[r2SCAN meta-GGA] hexagonal MnCoAs in P-62m: unsigned quadrupole coupling constant (QCC) of Co = 24.1 MHz, max. NQR freq. (Co) = 4.81 MHz
[r2SCAN+U] Tl3NiMn2F9 in P-3m1: E_above_hull = 0.0 meV atom⁻¹, theoretical density = 7.18 g cm⁻³, energy of formation including the spin-orbit interaction = -2.411 eV per atom
[r2SCAN meta-GGA] cubic TaWMo2 in Fm-3m: volume per atom = 16.2 Å³ per atom
[r2SCAN+U shifted to the HSE06 gap] MnVO4 in Pc: long-wavelength limit of the optical refractive index n_∞ = 2.76, electronic part of the relative permittivity (ε_el) = 7.62, refractive index at a wavelength of 589 nm = 3.64, birefringence in the long-wavelength limit = 0.379, optical anisotropy Δn (589 nm) = 0.861, photon energy at which the direct absorption coefficient reaches 1 μm⁻¹ = 1.89 eV
[r2SCAN + SOC] C5H6N2S in C2/c: spin splitting ΔE_VB = 0.00 meV, valence-band spin-splitting constant = 0.00 eV Å, spin-orbit-induced spin splitting in the conduction band = 0.00 meV, spin-splitting strength α in the conduction band = 0.00 eV Å
[r2SCAN+rVV10] orthorhombic Rb2KNaCl4 in Imma: E_above_hull = 33 meV atom⁻¹, atomisation energy per atom = 3.34 eV per atom, theoretical density = 2.57 g cm⁻³
[r2SCAN meta-GGA] orthorhombic Sr2Cu3O5 in Cmmm, Cu(2p) photoemission peak, reference: copper, in space group 225 (remark: Divalent Cu's line probably comes out about 2 eV too low, so even the shift's sign may be wrong): initial-state term of the binding energy shift ΔE_B = 0.07 eV
[r2SCAN+U+rVV10 shifted to the HSE06 gap] Mn5CrO12 in C2/m: index of refraction at 589 nm for light polarized perpendicular to the ab-plane = 2.27, b-axis refractive index at 589 nm = 2.86, index of refraction along a at a wavelength of 589 nm = 2.86
[r2SCAN+D3(BJ)-ATM] cubic KSrRhH6 in F-43m, under biaxial strain of +2% in the (110) plane: lowest ω_opt(Γ) (< 0 if imaginary) = 114.6 cm-1, direction-averaged optical dielectric constant = 3.381, isotropically averaged refractive index n(λ → ∞) = 1.839
[r2SCAN meta-GGA] rhombohedral Y2InC in R-3m: Re ε_r at 633 nm wavelength = 2.0, imaginary dielectric function ε_2(633 nm) = 9.0
[r2SCAN+rVV10] orthorhombic NiTiTe2 in Cmce: average Bader volume of Ni = 13.1 Å3, average Bader volume of Ti = 10.7 Å3, average Bader volume of Te = 33.4 Å3
[r2SCAN meta-GGA] Y3ZrAl8 in R3m: DOS at the Fermi level = 0.37 per eV per atom